Calculated properties

formula, symmetry, functional, cell volume V [Å³], number of formula units Z, volume per atom [Å³]
uranium nickel germanide UNi₂Ge₂, I4/mmm, r2SCAN+rVV10, 159.3, 2, 15.93
PtAuSnGe7, P1, DFT-PBEsol, 188.4, 1, 18.84